Computed values

tetragonal MoHfSr3O7 (#107); r2SCAN (remark: another spin order may be lower); magnetic moment: 1.72 μB/formula unit
rhombohedral Be3ONF (#160); r2SCAN+rVV10; magnetic moment: 0.00 μB/formula unit
Y4Zn3In (Im-3m); r2SCAN; magnetic moment: 0.00 μB/formula unit
Ra2CuWO6 (I4/mmm); r2SCAN; magnetic moment: 0.00 μB/formula unit
cubic RhTcSc2 (#225); r2SCAN; magnetic moment: 0.00 μB/formula unit
tetragonal SnRu2PbO6 (#123); BLYP (remark: doubtful; another spin order may be lower); magnetic moment: 3.44 μB/formula unit
trigonal Ni2Fe (#164); r2SCAN; magnetic moment: 4.16 μB/formula unit
cubic TaMnCu6Se8 (#216); r2SCAN; magnetic moment: 0.00 μB/formula unit